| Formula | Symmetry | Method | Result |
|---|---|---|---|
| powellite (CaMoO$_4$) | - | SG4 | unit-cell volume (24 atoms) 309.1 Å³ |
| Pb1 S1 Se2 Sn3 Te1 | Pmm2, orthorhombic | HSE06 | unit-cell volume 230.4 Å³; number of atoms in the cell 8; volume per atom 28.79 Å³ |
| ordered In$_{0.75}$Ga$_{0.25}$P | I$\bar{4}$2m, tetragonal | PET-OMat-S (machine-learned potential) | volume of the conventional unit cell (16 atoms) 398.8 Å³ |
| KBa2Si | Cmcm | r2SCAN+rVV10 | cell volume V 834.4 Å³; number of formula units Z 4 |
| Cd1 Ge1 O5 Sn1 | C2/c, monoclinic | SevenNet-l3i5 (machine-learned potential) | unit cell volume (32 atoms) 430.1 Å³ |
| CoCuIn | I4mm | WC | unit cell volume (6 atoms) 83.35 Å³ |
| SnSi3Ge3C | Cm | HISS | cell volume V 307.5 Å³; number of formula units Z 2 |
| m-Li$_2$ZrO$_3$ | - | HSE06+D3 | unit cell volume (24 atoms) 230.6 Å³ |
| Bi2 Cd1 O6 Pb1 | R3, rhombohedral | SevenNet-l3i5 (machine-learned potential) | unit cell volume (hexagonal axes) 475.8 Å³; number of formula units Z 3 |
| O4 Sn1 Ti1 | I4$_1$md, tetragonal | PBE | unit cell volume 280.2 Å³; number of formula units Z 4; volume per atom 11.67 Å³ |
| RhSeBr | P63mc | optB86b-vdW | unit cell volume 134.4 Å³; number of atoms in the cell 6 |
| orthorhombic perovskite TbScO$_3$ | - | PBE | volume of the unit cell 251.6 Å³; number of formula units Z 4 |